crystal  symmetry  functional  result
SrYAgS3 (strontium yttrium silver sulfide)  C2/m, #12  HSE06 + SOC  intrinsic Seebeck coefficient along the second most conductive axis at 900 K -371 μV K⁻¹; undoped Seebeck coefficient along the third-best conducting direction at 900 K -1019 μV K⁻¹
Ba2IrPdN (barium iridium palladium nitride)  P4/mmm, #123  r2SCAN+rVV10  PDOS(E_F) of barium 5d orbitals per eV per atom of Ba 0.43; PDOS(E_F) of iridium 5d orbitals per eV per atom of Ir 0.50; PDOS(E_F) of palladium 4d orbitals per eV per atom of Pd 0.34; PDOS(E_F) of nitrogen 2p orbitals per eV per atom of N 0.22
PdPt4Sb2 (palladium platinum antimonide)  P4/mmm, #123  r²SCAN  zz component of the Pd electric-field-gradient tensor in its principal axis system -7.73 ×10²¹ V/m²; quadrupole asymmetry parameter for palladium 0.00; magnitude of the Pd quadrupole coupling constant 123 MHz; frequency of the uppermost Pd NQR line 37.0 MHz
V8Re  I4/mmm  r²SCAN  B_0 214 GPa
CsRu(NH3)6(ClO4)2Cl2  R-3, #148  HSE06  calculated E_g^dir 2.77 eV
cubic CoAl(110)/chalcopyrite CuAlTe2(110) interface  -  r2SCAN+rVV10  minimum distance across the interface d_min 2.27 angstrom; interface dipole barrier 0.483 eV
ordered NiIn0.5Al0.5  P63/mmc, #194  r²SCAN  Al 3p electron count per atom (filled states) 2.2; E_F-referenced center of mass of the occupied Al 3p partial DOS -4.07 eV
NaBeAs (sodium beryllium arsenide)  P-6m2, #187  GGA-PBEsol  calculated bandgap energy 0.49 eV